Computed values

formula & symmetry & functional & result \\
\hline
Sc4NTe3 & Cmmm & r2SCAN meta-GGA & states at the Fermi level per eV per atom of its element (Sc 3d) 1.01; states at the Fermi level per eV per atom of its element (N 2p) 0.043; states at the Fermi level per eV per atom of its element (Te 5s) 0.007; states at the Fermi level per eV per atom of its element (Te 5p) 0.13 \\
Cs3Cr2Se4 & C2/c & r2SCAN+rVV10 & states at the Fermi level per eV per atom of its element (Cr 3d) 0.51; states at the Fermi level per eV per atom of its element (Se 4p) 0.21 \\
Ti2FeAs & P2_1/m & r2SCAN meta-GGA & states at the Fermi level per eV per atom of its element (Ti 3d) 0.79; states at the Fermi level per eV per atom of its element (Fe 3d) 0.43; states at the Fermi level per eV per atom of its element (As 4s) 0.014; states at the Fermi level per eV per atom of its element (As 4p) 0.14 \\
YbAg2 & Imma & r2SCAN meta-GGA & states at the Fermi level per eV per atom of its element (Yb 5d) 0.47; states at the Fermi level per eV per atom of its element (Yb 4f) 0.76; states at the Fermi level per eV per atom of its element (Ag 4d) 0.029 \\
MnPS & P2_1/c & r2SCAN meta-GGA & states at the Fermi level per eV per atom of its element (Mn 3d) 0.31; states at the Fermi level per eV per atom of its element (P 3p) 0.029; states at the Fermi level per eV per atom of its element (S 3p) 0.022 \\
LaRh3P2 & C2/m & r2SCAN meta-GGA & states at the Fermi level per eV per atom of its element (La 5d) 0.22; states at the Fermi level per eV per atom of its element (La 4f) 0.047; states at the Fermi level per eV per atom of its element (Rh 4d) 0.41; states at the Fermi level per eV per atom of its element (P 3p) 0.17 \\
W2AlGe3 & P4mm & r2SCAN meta-GGA & states at the Fermi level per eV per atom of its element (W 5d) 0.83; states at the Fermi level per eV per atom of its element (Al 3p) 0.078; states at the Fermi level per eV per atom of its element (Ge 4s) 0.010; states at the Fermi level per eV per atom of its element (Ge 4p) 0.062 \\
Fe2P-type CoNiP & - & r2SCAN meta-GGA & states at the Fermi level per eV per atom of its element (Co 3d) 0.40; states at the Fermi level per eV per atom of its element (Ni 3d) 0.26; states at the Fermi level per eV per atom of its element (P 3p) 0.11 \\
Ca2Pd2Zn3 & C2/m & r2SCAN meta-GGA & states at the Fermi level per eV per atom of its element (Ca 3d) 0.44; states at the Fermi level per eV per atom of its element (Pd 4d) 0.13; states at the Fermi level per eV per atom of its element (Zn 3d) 0.007 \\
CaY2Pt3 & P4/mmm & r2SCAN meta-GGA & states at the Fermi level per eV per atom of its element (Ca 3d) 0.35; states at the Fermi level per eV per atom of its element (Y 4d) 0.53; states at the Fermi level per eV per atom of its element (Pt 5d) 0.17 \\
SrPd2Sn & R-3m & r2SCAN meta-GGA & states at the Fermi level per eV per atom of its element (Sr 4d) 0.32; states at the Fermi level per eV per atom of its element (Pd 4d) 0.27; states at the Fermi level per eV per atom of its element (Sn 5s) 0.036; states at the Fermi level per eV per atom of its element (Sn 5p) 0.80 \\
Co3PdSb8 & P2/m & r2SCAN meta-GGA & states at the Fermi level per eV per atom of its element (Co 3d) 0.34; states at the Fermi level per eV per atom of its element (Pd 4d) 0.058; states at the Fermi level per eV per atom of its element (Sb 5s) 0.015; states at the Fermi level per eV per atom of its element (Sb 5p) 0.22 \\
CaPd3P & P4/nmm & r2SCAN meta-GGA & states at the Fermi level per eV per atom of its element (Ca 3d) 0.099; states at the Fermi level per eV per atom of its element (Pd 4d) 0.37; states at the Fermi level per eV per atom of its element (P 3p) 0.67 \\
La8As3Te4S & R-3m & r2SCAN+rVV10 & states at the Fermi level per eV per atom of its element (S 3p) 0.031 \\
ZrTi2NiPd3As4 & Pm & r2SCAN meta-GGA & states at the Fermi level per eV per atom of its element (Zr 4d) 0.18; states at the Fermi level per eV per atom of its element (Ti 3d) 0.34; states at the Fermi level per eV per atom of its element (Ni 3d) 0.13; states at the Fermi level per eV per atom of its element (Pd 4d) 0.076; states at the Fermi level per eV per atom of its element (As 4s) 0.003; states at the Fermi level per eV per atom of its element (As 4p) 0.067 \\
Ca3Pt8Ga & R3m & r2SCAN meta-GGA & states at the Fermi level per eV per atom of its element (Ca 3d) 0.16; states at the Fermi level per eV per atom of its element (Pt 5d) 0.41; states at the Fermi level per eV per atom of its element (Ga 4s) 0.025; states at the Fermi level per eV per atom of its element (Ga 4p) 0.37 \\
Ag6MnBr12 & R-3 & r2SCAN+U+rVV10 & states at the Fermi level per eV per atom of its element (Ag 4d) 0.54; states at the Fermi level per eV per atom of its element (Mn 3d) 0.42; states at the Fermi level per eV per atom of its element (Br 4p) 0.69 \\
Sr2Pt3Al9 & Cmcm & r2SCAN meta-GGA & states at the Fermi level per eV per atom of its element (Sr 4d) 0.30; states at the Fermi level per eV per atom of its element (Pt 5d) 0.072; states at the Fermi level per eV per atom of its element (Al 3p) 0.12 \\
Ti6Mo2Zn & C2/m & r2SCAN meta-GGA & states at the Fermi level per eV per atom of its element (Ti 3d) 0.92; states at the Fermi level per eV per atom of its element (Mo 4d) 0.47; states at the Fermi level per eV per atom of its element (Zn 3d) 0.022 \\
Hf2TiIn & P4/mmm & r2SCAN meta-GGA & states at the Fermi level per eV per atom of its element (Hf 5d) 0.39; states at the Fermi level per eV per atom of its element (Ti 3d) 0.42; states at the Fermi level per eV per atom of its element (In 5s) 0.014; states at the Fermi level per eV per atom of its element (In 5p) 0.092 \\
SrPdIn5 & P4/mmm & r2SCAN meta-GGA & states at the Fermi level per eV per atom of its element (Sr 4d) 0.36; states at the Fermi level per eV per atom of its element (Pd 4d) 0.18; states at the Fermi level per eV per atom of its element (In 5s) 0.079; states at the Fermi level per eV per atom of its element (In 5p) 0.32 \\
Ba3O2F & Immm & r2SCAN meta-GGA & states at the Fermi level per eV per atom of its element (Ba 5d) 0.48; states at the Fermi level per eV per atom of its element (O 2p) 0.022; states at the Fermi level per eV per atom of its element (F 2p) 0.013 \\
MgMn2FeC & P4/mmm & r2SCAN meta-GGA & states at the Fermi level per eV per atom of its element (Mn 3d) 0.49; states at the Fermi level per eV per atom of its element (Fe 3d) 0.89; states at the Fermi level per eV per atom of its element (C 2p) 0.13 \\
La2Pd9Bi & P4/mmm & r2SCAN meta-GGA & states at the Fermi level per eV per atom of its element (La 5d) 0.24; states at the Fermi level per eV per atom of its element (La 4f) 0.033; states at the Fermi level per eV per atom of its element (Pd 4d) 0.11; states at the Fermi level per eV per atom of its element (Bi 6s) 0.020; states at the Fermi level per eV per atom of its element (Bi 6p) 0.50 \\
Sc5Hf3 & Pmm2 & r2SCAN meta-GGA & states at the Fermi level per eV per atom of its element (Sc 3d) 0.78; states at the Fermi level per eV per atom of its element (Hf 5d) 0.72 \\
Ca2Pt4Ge3Sb & P-4m2 & r2SCAN meta-GGA & states at the Fermi level per eV per atom of its element (Ca 3d) 0.29; states at the Fermi level per eV per atom of its element (Pt 5d) 0.30; states at the Fermi level per eV per atom of its element (Ge 4s) 0.053; states at the Fermi level per eV per atom of its element (Ge 4p) 0.42; states at the Fermi level per eV per atom of its element (Sb 5s) 0.046; states at the Fermi level per eV per atom of its element (Sb 5p) 0.28 \\
Y3RhPt2Zn3 & P-62m & r2SCAN meta-GGA & states at the Fermi level per eV per atom of its element (Y 4d) 0.88; states at the Fermi level per eV per atom of its element (Rh 4d) 0.36; states at the Fermi level per eV per atom of its element (Pt 5d) 0.14; states at the Fermi level per eV per atom of its element (Zn 3d) 0.007 \\
Sc5Sn2Ge2 & Cmce & r2SCAN meta-GGA & states at the Fermi level per eV per atom of its element (Sc 3d) 0.40; states at the Fermi level per eV per atom of its element (Sn 5s) 0.009; states at the Fermi level per eV per atom of its element (Sn 5p) 0.34; states at the Fermi level per eV per atom of its element (Ge 4s) 0.008; states at the Fermi level per eV per atom of its element (Ge 4p) 0.12 \\
HoPtAl & Pnma & r2SCAN meta-GGA & states at the Fermi level per eV per atom of its element (Ho 5d) 0.52; states at the Fermi level per eV per atom of its element (Pt 5d) 0.15; states at the Fermi level per eV per atom of its element (Al 3p) 0.40 \\
BaSr3Au & Pm-3m & r2SCAN meta-GGA & states at the Fermi level per eV per atom of its element (Ba 5d) 1.44; states at the Fermi level per eV per atom of its element (Sr 4d) 0.59; states at the Fermi level per eV per atom of its element (Au 5d) 0.027 \\
Ca5Cu2 & C2/c & r2SCAN meta-GGA & states at the Fermi level per eV per atom of its element (Ca 3d) 0.65; states at the Fermi level per eV per atom of its element (Cu 3d) 0.045 \\
La2Y2Pt3 & I2_13 & r2SCAN meta-GGA & states at the Fermi level per eV per atom of its element (La 5d) 1.00; states at the Fermi level per eV per atom of its element (La 4f) 0.14; states at the Fermi level per eV per atom of its element (Y 4d) 0.83; states at the Fermi level per eV per atom of its element (Pt 5d) 0.14 \\